In experiments on Fe2O4Ti (Fd-3m), the band gap is 2.12 eV. Calculations on monoclinic Fe$_{2}$O$_{4}$Ti [No. 4] with r2SCAN+U yield a calculated band gap of 1.7 eV. Calculations on trigonal Gd$_{2}$La$_{6}$O$_{11}$ [No. 164] with HSE06 yield a calculated band gap of 1.3 eV. Calculations on tetragonal Ag$_{2}$AlTe$_{4}$Tl [No. 82] with G0W0 with spin-orbit coupling yield a calculated band gap of 0.7 eV. Experiment gives AgInO8W2 (phase not stated) a band gap of 3.12 eV. With HSE06, we obtain for monoclinic AgInO$_{8}$W$_{2}$ [No. 15] a calculated band gap of 3.3 eV.